{"formula": "Fe11Ti5O24 (iron titanium oxide)", "sg": "No. 1", "xc": "r²SCAN+U shifted to the HSE06 gap", "static refractive index n(0)": 2.44, "electronic contribution to the dielectric constant": 5.94, "real part of the complex refractive index at 589 nm": 2.22, "long-wavelength birefringence": 0.201, "birefringence at a wavelength of 589 nm": 0.564, "lowest photon energy with direct absorption coefficient α_dir ≥ 1 μm⁻¹ [eV]": 1.57}
{"formula": "SrPd2In intermetallic", "sg": "No. 194", "case": "+1% [11-20] uniaxial strain", "xc": "PET-OMat-S (machine-learned potential)", "wavenumber of the lowest-lying optical phonon at the Brillouin zone centre (negative if imaginary) [cm^-1]": 37.50}
{"formula": "GaP(110)/SnS(100) heterojunction, fit 2", "xc": "r²SCAN+rVV10 with HSE06 band edges", "VBM of GaP relative to SnS [eV]": -0.773, "CBM of GaP relative to SnS [eV]": 0.211}
{"formula": "SrCd2P2", "sg": "P-3m1", "case": "electrons", "xc": "r²SCAN + SOC", "thermopower S with 1e+18 carriers/cm³ at 300 K [uV/K]": -344, "thermopower S with 1e+19 carriers/cm³ at 300 K [uV/K]": -198, "thermopower S with 1e+20 carriers/cm³ at 300 K [uV/K]": -69, "thermopower S with 1e+21 carriers/cm³ at 300 K [uV/K]": -40}